Simulation summary

Ca₃CSb (#221) was studied in PBE, where its density equals 3.41 g cm⁻³, its ΔE vs. competing phases equals 160 meV per atom, its cohesive energy E_c equals 3.64 eV per atom and its DOS(E_F) equals 0.68 per eV per atom.